According to HSE06+SOC, orthorhombic CdGeAsP (I2_12_12_1) has a undoped Seebeck coefficient (600 K) of -595 μV/K and a undoped Seebeck coefficient (900 K) of -397 μV/K.
According to r2SCAN+SOC, orthorhombic Ca3GaAs3 (Pnma) (remark: The undoped crystal's own electrons and holes change the coefficient by 10 μV/K or more up to 10¹⁹ per cm³ at 900 K, and the second set's often at heavier doping and lower temperature too. Those values hang on the gap, and on giving electrons and holes the same relaxation time. r2SCAN usually makes a gap too narrow. HSE06 gives these bands a gap of 0.95 eV) has a undoped Seebeck coefficient (a, 600 K) of -188 μV/K, a undoped Seebeck coefficient (a, 900 K) of -129 μV/K, a undoped Seebeck coefficient (b, 600 K) of -350 μV/K, a undoped Seebeck coefficient (b, 900 K) of -317 μV/K, a undoped Seebeck coefficient (c, 600 K) of 499 μV/K and a undoped Seebeck coefficient (c, 900 K) of 376 μV/K.
According to HSE06+SOC, Ba3Sr3Sb2N2 (P63/mmc) has a undoped Seebeck coefficient (c, 600 K) of 271 μV/K and a undoped Seebeck coefficient (c, 900 K) of 184 μV/K.
According to HSE06+SOC, monoclinic TlCu3Se2 (C2/m) has a undoped Seebeck coefficient (third, 300 K) of -552 μV/K, a undoped Seebeck coefficient (third, 600 K) of -471 μV/K and a undoped Seebeck coefficient (third, 900 K) of -404 μV/K.
According to HSE06+SOC, trigonal K2PtC2 (P-3m1) has a undoped Seebeck coefficient (a, 900 K) of -832 μV/K and a undoped Seebeck coefficient (c, 900 K) of 53 μV/K.
According to r2SCAN+SOC, Zr2Ni2GaSb (I-42d) (remark: The undoped crystal's own electrons and holes change the coefficient by 10 μV/K or more up to 10¹⁸ per cm³ at 600 K and up to 10²⁰ at 900 K, and the second set's often at heavier doping and lower temperature too. Those values, of which some even have their sign reversed, hang on the gap, and on giving electrons and holes the same relaxation time. HSE06 gives these bands a gap of 0.71 eV) has a undoped Seebeck coefficient (600 K) of -304 μV/K and a undoped Seebeck coefficient (900 K) of -265 μV/K.
According to r2SCAN+SOC, tetragonal Al2SiSe (I-42d) has a undoped Seebeck coefficient (900 K) of -241 μV/K.
According to r2SCAN+SOC, orthorhombic Ca3Al2Ge2 (Immm) (remark: The undoped crystal's own electrons and holes change the coefficient by 10 μV/K or more up to 10²¹ per cm³ at 300 K, up to 10²¹ at 600 K and up to 10²¹ at 900 K, and the second set's often at heavier doping and lower temperature too. Those values, of which some even have their sign reversed, hang on the overlap, and on giving electrons and holes the same relaxation time. r2SCAN can close a real gap. HSE06 gives these bands no gap) has a undoped Seebeck coefficient (c, 300 K) of -4 μV/K, a undoped Seebeck coefficient (c, 600 K) of -12 μV/K and a undoped Seebeck coefficient (c, 900 K) of -26 μV/K.
At the r2SCAN+SOC level, orthorhombic CaNb2O4 (Pbcm) shows a undoped Seebeck coefficient (900 K) of 273 μV/K.
According to r2SCAN+SOC, orthorhombic AgInTeSe (I2_12_12_1) (remark: The undoped crystal's own electrons and holes change the coefficient by 10 μV/K or more up to 10¹⁸ per cm³ at 600 K and up to 10¹⁹ at 900 K, and the second set's often at heavier doping and lower temperature too. Those values, of which some even have their sign reversed, hang on the gap, and on giving electrons and holes the same relaxation time. r2SCAN usually makes a gap too narrow. HSE06 gives these bands a gap of 0.81 eV) has a undoped Seebeck coefficient (c, 300 K) of -510 μV/K, a undoped Seebeck coefficient (c, 600 K) of -259 μV/K and a undoped Seebeck coefficient (c, 900 K) of -178 μV/K.
According to r2SCAN+SOC, orthorhombic palladium tetrafluoride (Fdd2) (remark: The undoped crystal's own electrons and holes change the coefficient by 10 μV/K or more up to 10¹⁹ per cm³ at 900 K, and the second set's often at heavier doping and lower temperature too. Those values hang on the gap, and on giving electrons and holes the same relaxation time. r2SCAN usually makes a gap too narrow. HSE06 gives these bands a gap of 2.97 eV; The holes are so heavy that they may hop rather than move in bands, which the calculation assumes) has a undoped Seebeck coefficient (a, 600 K) of -406 μV/K, a undoped Seebeck coefficient (a, 900 K) of -288 μV/K, a undoped Seebeck coefficient (b, 600 K) of -109 μV/K, a undoped Seebeck coefficient (b, 900 K) of -87 μV/K, a undoped Seebeck coefficient (c, 600 K) of -238 μV/K and a undoped Seebeck coefficient (c, 900 K) of -160 μV/K.
According to r2SCAN+SOC, LaBi5O9 (Cm) has a undoped Seebeck coefficient (900 K) of -475 μV/K.
According to HSE06+SOC, monoclinic Ba2GeP2 (P2_1/c) has a undoped Seebeck coefficient (600 K) of -361 μV/K and a undoped Seebeck coefficient (900 K) of -282 μV/K.
According to HSE06+SOC, cubic ordered Mg0.75Hg0.25Te (P-43m) has a undoped Seebeck coefficient (900 K) of -612 μV/K.
At the r2SCAN+SOC level, tetragonal SrSnTe2 (P4/mmm) (remark: The undoped crystal's own electrons and holes change the coefficient by 10 μV/K or more up to 10¹⁸ per cm³ at 600 K and up to 10¹⁹ at 900 K, and the second set's often at heavier doping and lower temperature too. Those values hang on the gap, and on giving electrons and holes the same relaxation time. r2SCAN usually makes a gap too narrow. HSE06 gives these bands a gap of 0.50 eV) shows a undoped Seebeck coefficient (300 K) of 113 μV/K, a undoped Seebeck coefficient (600 K) of 77 μV/K and a undoped Seebeck coefficient (900 K) of 45 μV/K.
At the r2SCAN+SOC level, orthorhombic Cs2SiAs2 (Ibam) shows a undoped Seebeck coefficient (900 K) of -100 μV/K.
According to r2SCAN+SOC, SrAg2SnSe2S2 (C2) (remark: The undoped crystal's own electrons and holes change the coefficient by 10 μV/K or more up to 10¹⁸ per cm³ at 600 K and up to 10¹⁹ at 900 K, and the second set's often at heavier doping and lower temperature too. Those values hang on the gap, and on giving electrons and holes the same relaxation time. r2SCAN usually makes a gap too narrow. HSE06 gives these bands a gap of 0.83 eV) has a undoped Seebeck coefficient (300 K) of -100 μV/K, a undoped Seebeck coefficient (600 K) of -49 μV/K and a undoped Seebeck coefficient (900 K) of -14 μV/K.
According to r2SCAN+SOC, monoclinic KCu3Se2 (C2/m) (remark: The undoped crystal's own electrons and holes change the coefficient by 10 μV/K or more up to 10¹⁹ per cm³ at 600 K and up to 10²⁰ at 900 K, and the second set's often at heavier doping and lower temperature too. Those values, of which some even have their sign reversed, hang on the gap, and on giving electrons and holes the same relaxation time. r2SCAN usually makes a gap too narrow. HSE06 gives these bands a gap of 1.02 eV) has a undoped Seebeck coefficient (300 K) of -310 μV/K, a undoped Seebeck coefficient (600 K) of -161 μV/K and a undoped Seebeck coefficient (900 K) of -115 μV/K.
At the HSE06+SOC level, orthorhombic AuAlTe2 (Ibam) shows a undoped Seebeck coefficient (900 K) of -161 μV/K.
At the HSE06+SOC level, monoclinic CaBiO3 (P2_1/c) shows a undoped Seebeck coefficient (best conducting, 900 K) of -63 μV/K, a undoped Seebeck coefficient (second, 900 K) of -298 μV/K and a undoped Seebeck coefficient (third, 900 K) of -723 μV/K.
According to r2SCAN+SOC, orthorhombic CaCuAsO4 (Imma) has a undoped Seebeck coefficient (a, 900 K) of 90 μV/K, a undoped Seebeck coefficient (b, 900 K) of -856 μV/K and a undoped Seebeck coefficient (c, 900 K) of -952 μV/K.
At the HSE06+SOC level, tetragonal ordered Cd0.5Zn0.5Te (P-4m2) shows a undoped Seebeck coefficient (a, 900 K) of -552 μV/K and a undoped Seebeck coefficient (c, 900 K) of -538 μV/K.
According to r2SCAN+SOC, orthorhombic Ag2BO2F (Cmcm) has a undoped Seebeck coefficient (900 K) of -498 μV/K.
According to r2SCAN+SOC, enargite-type copper selenophosphate (remark: The undoped crystal's own electrons and holes change the coefficient by 10 μV/K or more up to 10¹⁹ per cm³ at 600 K and up to 10²⁰ at 900 K, and the second set's often at heavier doping and lower temperature too. Those values, of which some even have their sign reversed, hang on the gap, and on giving electrons and holes the same relaxation time. r2SCAN usually makes a gap too narrow. HSE06 gives these bands a gap of 1.02 eV) has a undoped Seebeck coefficient (300 K) of -370 μV/K, a undoped Seebeck coefficient (600 K) of -183 μV/K and a undoped Seebeck coefficient (900 K) of -107 μV/K.